Computed values

When YAl16Sb15O48 in R3 is calculated with optB86b-vdW, the total magnetic moment is 0.00 μB per formula unit.
We ran r²SCAN on Ga4As2O11 in P2_1/c and found that its total magnetic moment is 0.00 μB per formula unit.
We ran MS-B86bl on UCu2As2 in P-3m1 (remark: other calculations of this phase find no net moment) and found that its total magnetic moment is 2.00 μB per formula unit.
We ran r²SCAN on NaCrVO4 in Imma and found that its total magnetic moment is 2.00 μB per formula unit.
We ran PBEsol on KAgRuCl6 in P312 (remark: another spin order may be lower) and found that its total magnetic moment is 2.00 μB per formula unit.
We ran r²SCAN+rVV10 on ZrTe4 in P2_1/m and found that its total magnetic moment is 0.00 μB per formula unit.
When AlAsO4 (aluminum arsenate) in P2_1/c is calculated with r²SCAN+rVV10, the total magnetic moment is 0.00 μB per formula unit.
When Mg2FeO3(OH)2 in P6_3/mmc is calculated with r²SCAN+rVV10, the total magnetic moment is 0.00 μB per formula unit.